We ran PBEsol on FeB (I41/amd) and found that its mean spin polarisation of a current that phonons alone scatter is 34 %, its largest spin polarisation along any direction of a current that phonons alone scatter is 47 %, its size of the mean spin polarisation of a current that phonons alone scatter is 34 % and its phonon-limited resistivity at 300 K along the best direction is 20.76 μΩ cm.

When NaInW2O8 (P2/c) (at 300 K) is calculated with r2SCAN, the frequency below which heat is carried (50%) is 53 cm-1 and the frequency below which heat is carried (90%) is 224 cm-1.